{"formula": "CuMnCrO4", "sg": "Imma", "xc": "r²SCAN+U", "magnetization M [μ_B/atom]": 0.86}
{"formula": "spinel MgV2O4", "sg": "Fd-3m, no. 227", "case": "+3% biaxial strain in the (001) plane, other dimensions held", "xc": "HSE06", "remark": "not the ground state", "magnetization M [μ_B/atom]": 0.57}
{"formula": "Ti4VSe8", "sg": "C2/m, no. 12", "xc": "r2SCAN", "magnetization M [μ_B/atom]": 0.00}
{"formula": "In7CrV8O32", "sg": "C2/m", "xc": "r2SCAN", "remark": "the magnetic order is undecided", "magnetization M [μ_B/atom]": 0.06}
{"formula": "YbNb(BO3)2", "sg": "R-3, no. 148", "xc": "r2SCAN", "magnetization M [μ_B/atom]": 0.10}
{"formula": "In3MoO7", "sg": "P21, no. 4", "xc": "r²SCAN+U", "magnetization M [μ_B/atom]": 0.09}
{"formula": "Rb3NaZn2F9", "sg": "P-3m1", "xc": "r2SCAN", "magnetization M [μ_B/atom]": 0.07}
{"formula": "BaCaMnO4", "sg": "I4mm, no. 107", "case": "+0.5% uniaxial strain along [001]", "xc": "r2SCAN", "magnetization M [μ_B/atom]": 0.00}
{"formula": "MnPd4In", "sg": "C2/m, no. 12", "xc": "r2SCAN", "magnetization M [μ_B/atom]": 0.00}
{"formula": "Ni2CrSe4", "sg": "C2/m, no. 12", "xc": "r2SCAN", "magnetization M [μ_B/atom]": 0.00}
{"formula": "AlC", "sg": "P42/mnm", "xc": "r²SCAN+rVV10", "magnetization M [μ_B/atom]": 0.00}
{"formula": "Na2Fe2OTe2", "sg": "I4/mmm", "case": "on the lattice of Na2Fe2OSe2", "xc": "HSE06", "magnetization M [μ_B/atom]": 1.14}
{"formula": "Ba3Y2O6", "sg": "I4/mmm, no. 139", "xc": "r2SCAN", "magnetization M [μ_B/atom]": 0.00}
{"formula": "MnCl2", "sg": "Cmc21, no. 36", "xc": "r²SCAN+rVV10", "magnetization M [μ_B/atom]": 0.00}
{"formula": "MnSO4", "sg": "C2/c", "xc": "PBEsol", "remark": "not the ground state", "magnetization M [μ_B/atom]": 0.83}
{"formula": "Co2Pt", "sg": "P-3m1, no. 164", "xc": "PBEsol", "magnetization M [μ_B/atom]": 1.23}
{"formula": "LiSbO3", "sg": "Pnna, no. 52", "xc": "r2SCAN", "magnetization M [μ_B/atom]": 0.00}
{"formula": "Sr3YCrO6", "sg": "R-3c, no. 167", "xc": "r²SCAN+U", "magnetization M [μ_B/atom]": 0.00}
{"formula": "Sc2MnNiGa4", "sg": "Amm2", "xc": "r2SCAN", "magnetization M [μ_B/atom]": 0.00}
{"formula": "Na2IrF6", "sg": "P-31m, no. 162", "case": "at 5 GPa", "xc": "PBEsol+SOC", "magnetization M [μ_B/atom]": 0.03}
{"formula": "Hf2Zr8MnSb5", "sg": "I422, no. 97", "xc": "r2SCAN", "magnetization M [μ_B/atom]": 0.00}
{"formula": "Cu2HgBr6", "sg": "C2/c, no. 15", "xc": "r²SCAN+U+rVV10", "magnetization M [μ_B/atom]": 0.00}
{"formula": "Nb4SiSe8", "sg": "R3m, no. 160", "xc": "r2SCAN", "magnetization M [μ_B/atom]": 0.00}
{"formula": "Hf2CoPdCu2Al2", "sg": "P-4m2, no. 115", "xc": "r2SCAN", "magnetization M [μ_B/atom]": 0.00}
{"formula": "Sc3GaAl3", "sg": "Imm2, no. 44", "xc": "r2SCAN", "magnetization M [μ_B/atom]": 0.14}
{"formula": "SrMnP", "sg": "P4/nmm, no. 129", "xc": "PBEsol", "magnetization M [μ_B/atom]": 0.51}
{"formula": "SnVSe2", "sg": "P-6m2, no. 187", "xc": "r2SCAN", "magnetization M [μ_B/atom]": 0.00}
{"formula": "Mg2CoH6", "sg": "Cm, no. 8", "xc": "r2SCAN", "magnetization M [μ_B/atom]": 0.00}
{"formula": "TlYCo2Cl8", "sg": "R-3", "xc": "r²SCAN+U+rVV10", "magnetization M [μ_B/atom]": 0.00}
{"formula": "Cd2Te3O9", "sg": "P21/c, no. 14", "xc": "r²SCAN+rVV10", "magnetization M [μ_B/atom]": 0.00}
{"formula": "Cu3Ga3Al2P2Se6", "sg": "I-43m, no. 217", "xc": "r²SCAN+rVV10", "magnetization M [μ_B/atom]": 0.00}
{"formula": "Zn3TeSe2O4", "sg": "P1", "xc": "r²SCAN+rVV10", "magnetization M [μ_B/atom]": 0.00}